When BaSr(CO3)2 (C2/c, no. 15) is calculated with DFT-r2SCAN, the α_h is 8.74 and the average ħω_LO is 45 meV.